According to r2SCAN meta-GGA, Cu$_{11}$V$_6$O$_{26}$ (#2) has a heat capacity C$_v$ at 50 K of 129 J/(mol K), a heat capacity C$_v$ at 100 K of 353 J/(mol K), a heat capacity C$_v$ at 200 K of 654 J/(mol K), a heat capacity C$_v$ at 298 K of 808 J/(mol K), a heat capacity C$_v$ at 600 K of 985 J/(mol K) and a heat capacity C$_v$ at 1000 K of 1041 J/(mol K).
At the PBEsol+DMFT level, V$_3$Co$_4$Zn (#166) shows a Sommerfeld constant of 77.200 mJ/(mol K²).
According to r2SCAN meta-GGA, Ca$_4$Ag$_3$Ge (#166) has an energy above the convex hull of 39 meV/atom, a cohesive energy per atom of 3.02 eV atom⁻¹, a DOS(E$_F$) of 0.44 per eV per atom, a γ$_{band}$ of 8.24 mJ/(mol K²) and a crystal density of 4.71 g/cm^3.
According to r2SCAN+rVV10, RbDyZnTe$_3$ (#63) has a heat capacity C$_v$ at 50 K of 83.4 J/(mol K), a heat capacity C$_v$ at 100 K of 124.8 J/(mol K), a heat capacity C$_v$ at 200 K of 142.8 J/(mol K), a heat capacity C$_v$ at 298 K of 146.4 J/(mol K), a heat capacity C$_v$ at 600 K of 148.8 J/(mol K) and a heat capacity C$_v$ at 1000 K of 149.4 J/(mol K).
At the r2SCAN+rVV10 level, LaAgTe$_2$ (#14) shows a heat capacity C$_v$ at 50 K of 56.0 J/(mol K), a heat capacity C$_v$ at 100 K of 84.4 J/(mol K), a heat capacity C$_v$ at 200 K of 95.6 J/(mol K), a heat capacity C$_v$ at 298 K of 97.6 J/(mol K), a heat capacity C$_v$ at 600 K of 99.2 J/(mol K) and a heat capacity C$_v$ at 1000 K of 99.6 J/(mol K).
According to r2SCAN meta-GGA, Sc6Ru5In (Immm) has an energy above the convex hull of 0.0 meV/atom, a cohesive energy per atom of 5.44 eV atom⁻¹, a DOS(E$_F$) of 0.37 per eV per atom, a γ$_{band}$ of 10.6 mJ/(mol K²) and a crystal density of 7.20 g/cm^3.
According to r2SCAN+rVV10, harmonic, at constant volume, GeS (Cmcm) has a constant-volume heat capacity at 298 K (r2SCAN, harmonic approximation) of 44.4 J/(mol K). Experiment gives GeS (Pnma) a heat capacity of 11.42 cal/(mol K) (298 K).
According to r2SCAN meta-GGA, MnFe (#187) has a S(298.15 K) of 49.70 J/(mol K).
According to r2SCAN meta-GGA, Ti$_2$Mn$_2$Fe$_2$GeSi (#115) has an energy above the convex hull of 177 meV/atom, a cohesive energy per atom of 4.52 eV atom⁻¹, a DOS(E$_F$) of 0.54 per eV per atom, a γ$_{band}$ of 10.24 mJ/(mol K²) and a crystal density of 6.54 g/cm^3.
According to r2SCAN+rVV10, amorphous In$_{0.51}$Zn$_{0.49}$O$_x$ (remark: a learned potential made the glass) has a phonon entropy at 300 K of 2.80 k_B per atom and a phonon zero-point energy of 58.1 meV/atom.
According to r2SCAN+DMFT at 600 K with a fixed double counting, Ti2Si (I4/mcm) has a magnetic-ion share of the DMFT DOS at the gap edge where that share is smaller (0 if gapless or if a wide band sets the gap) of 0.00 % and an electronic heat capacity coefficient by DMFT of 3.39 mJ/(mol K²).
According to r2SCAN+U+rVV10, K$_3$TlMn$_2$Cl$_9$ (#164) has an energy above the convex hull of 79 meV/atom, a DOS(E$_F$) of 0.08 per eV per atom, a γ$_{band}$ of 2.7 mJ/(mol K²), a crystal density of 3.03 g/cm^3 and an energy of formation including the spin-orbit interaction of -1.698 eV atom⁻¹.
According to r2SCAN meta-GGA, Sr$_2$Ru$_3$O$_8$ (#12) has an entropy of lattice vibrations at 50 K of 20 J/(mol K), an entropy of lattice vibrations at 100 K of 68 J/(mol K), an entropy of lattice vibrations at 200 K of 173 J/(mol K), an entropy of lattice vibrations at 298 K of 264 J/(mol K), an entropy of lattice vibrations at 600 K of 462 J/(mol K) and an entropy of lattice vibrations at 1000 K of 620 J/(mol K).
At the r2SCAN meta-GGA level, A-site-ordered perovskite calcium copper ruthenate (CaCu3Ru4O12) shows a heat capacity C$_v$ at 50 K of 40 J/(mol K), a heat capacity C$_v$ at 100 K of 148 J/(mol K), a heat capacity C$_v$ at 200 K of 304 J/(mol K), a heat capacity C$_v$ at 298 K of 384 J/(mol K), a heat capacity C$_v$ at 600 K of 464 J/(mol K) and a heat capacity C$_v$ at 1000 K of 486 J/(mol K).
According to r2SCAN+rVV10, SrLaAgS3 (Pnma) has a heat capacity C$_v$ at 50 K of 50.4 J/(mol K), a heat capacity C$_v$ at 100 K of 97.8 J/(mol K), a heat capacity C$_v$ at 200 K of 132.0 J/(mol K), a heat capacity C$_v$ at 298 K of 141.0 J/(mol K), a heat capacity C$_v$ at 600 K of 147.6 J/(mol K) and a heat capacity C$_v$ at 1000 K of 148.8 J/(mol K).
According to r2SCAN+U+rVV10, AgNiF$_2$ (#166) has an energy above the convex hull of 293 meV/atom, a DOS(E$_F$) of 0.07 per eV per atom, a γ$_{band}$ of 0.68 mJ/(mol K²) and a crystal density of 5.65 g/cm^3.
According to PBEsol+DMFT, MnP-type palladium monogermanide (PdGe) has a Sommerfeld constant of 1.076 mJ/(mol K²).
At the r2SCAN meta-GGA level, Ca3AgAl3 (C2/m) shows an energy above the convex hull of 63 meV/atom, a cohesive energy per atom of 3.11 eV atom⁻¹, a DOS(E$_F$) of 0.65 per eV per atom, a γ$_{band}$ of 10.71 mJ/(mol K²) and a crystal density of 2.83 g/cm^3.
According to PBEsol+DMFT, Sc3RuCoGa4 (P-6) has a Sommerfeld constant of 14.760 mJ/(mol K²).
At the r2SCAN meta-GGA level, Mg2ZnSeS2 (Cmc21) shows an entropy of lattice vibrations at 50 K of 17.4 J/(mol K), an entropy of lattice vibrations at 100 K of 54.0 J/(mol K), an entropy of lattice vibrations at 200 K of 122.4 J/(mol K), an entropy of lattice vibrations at 298 K of 174.0 J/(mol K), an entropy of lattice vibrations at 600 K of 272.4 J/(mol K) and an entropy of lattice vibrations at 1000 K of 348.0 J/(mol K).
According to PBEsol+DMFT, Nb$_2$RuIr$_3$ (#10) has a Sommerfeld constant of 6.786 mJ/(mol K²).
At the r2SCAN meta-GGA level, CoPd$_3$ (#221) shows an energy above the convex hull of 30 meV/atom, a cohesive energy per atom of 4.25 eV atom⁻¹, a DOS(E$_F$) of 0.84 per eV per atom, a γ$_{band}$ of 7.96 mJ/(mol K²) and a crystal density of 11.03 g/cm^3.
At the r2SCAN meta-GGA level, CaNbSi$_2$O$_7$ (#5) shows a heat capacity C$_v$ at 50 K of 22 J/(mol K), a heat capacity C$_v$ at 100 K of 69 J/(mol K), a heat capacity C$_v$ at 200 K of 142 J/(mol K), a heat capacity C$_v$ at 298 K of 185 J/(mol K), a heat capacity C$_v$ at 600 K of 242 J/(mol K) and a heat capacity C$_v$ at 1000 K of 261 J/(mol K).
At the r2SCAN meta-GGA level, La$_7$Pt$_2$Ag$_2$ (#44) shows an energy above the convex hull of 48 meV/atom, a cohesive energy per atom of 4.62 eV atom⁻¹, a DOS(E$_F$) of 0.92 per eV per atom, a γ$_{band}$ of 23.8 mJ/(mol K²), a crystal density of 7.70 g/cm^3 and an energy of formation including the spin-orbit interaction of -0.554 eV atom⁻¹.
According to r2SCAN+rVV10, Nb$_2$NiSe$_2$S$_4$ (#12) has an entropy of lattice vibrations at 50 K of 21.6 J/(mol K), an entropy of lattice vibrations at 100 K of 71.1 J/(mol K), an entropy of lattice vibrations at 200 K of 171.0 J/(mol K), an entropy of lattice vibrations at 298 K of 246.6 J/(mol K), an entropy of lattice vibrations at 600 K of 394.2 J/(mol K) and an entropy of lattice vibrations at 1000 K of 506.7 J/(mol K).
At the PBEsol+DMFT level, Ni$_5$Si (0 1 0) (#59) (10.9 Å thick film) shows a Sommerfeld constant of 33.618 mJ/(mol K²).
At the r2SCAN, harmonic, at constant volume level, spinel zinc rhodate (ZnRh2O4) (element: O) shows a constant-volume heat capacity at 298 K (r2SCAN, harmonic approximation) of 128.8 J/(mol K).
According to r2SCAN meta-GGA, tantalum monosulfide (TaS) (#187) has a lowest zone-center optical phonon frequency (negative if imaginary) of 339.1 cm-1, a mean coefficient of linear thermal expansion at T = 300 K of 8.658 ppm/K, a basal-plane linear expansion coefficient α$_⊥$ at 300 K of 3.976 ppm/K, a CTE ∥ c at 300 K of 18.02 ppm/K, an average Grüneisen parameter at 300 K of 2.207 and an isobaric heat capacity at 300 K of 46.10 J/(mol K).
According to r2SCAN, harmonic, at constant volume, LaHSiO3 (P-62c) has a constant-volume heat capacity at 298 K (r2SCAN, harmonic approximation) of 93.0 J/(mol K).
According to r2SCAN+rVV10, Bi4Se3S3 (Pmc21) has a heat capacity C$_v$ at 50 K of 111 J/(mol K), a heat capacity C$_v$ at 100 K of 184 J/(mol K), a heat capacity C$_v$ at 200 K of 228 J/(mol K), a heat capacity C$_v$ at 298 K of 239 J/(mol K), a heat capacity C$_v$ at 600 K of 247 J/(mol K) and a heat capacity C$_v$ at 1000 K of 249 J/(mol K).
According to PBEsol+DMFT, MgFe$_6$Ge$_4$ (0001) (#166) (13.0 Å thick film) has a Sommerfeld constant of 272.2 mJ/(mol K²).
According to PBEsol+DMFT, Mo$_2$SnN (#194) has a Sommerfeld constant of 9.280 mJ/(mol K²).